DFT results

| Formula | Space group | Theory | Remark | Result |
|---|---|---|---|---|
| SrZr(BO$_{3}$)$_{2}$ | R-3 | the RPA on formation and cohesion (on r²SCAN's orbitals) | from hcp Zr | formation energy by the RPA -3.17 eV per atom |
| Be2AlF7 | R-3 | the RPA on formation and cohesion (on r²SCAN's orbitals) | - | formation energy by the RPA -3.62 eV per atom; cohesive energy by the RPA 5.09 eV per atom |
| Sn$_{5}$Te$_{7}$ | C2/m | the RPA on formation and cohesion (on r²SCAN's orbitals) | from white Sn | formation energy by the RPA -0.21 eV per atom |
| Be$_{4}$Al$_{4}$C$_{5}$ | P-3m1 | the RPA on formation and cohesion (on r²SCAN's orbitals) | - | formation energy by the RPA -0.28 eV per atom; cohesive energy by the RPA 4.99 eV per atom |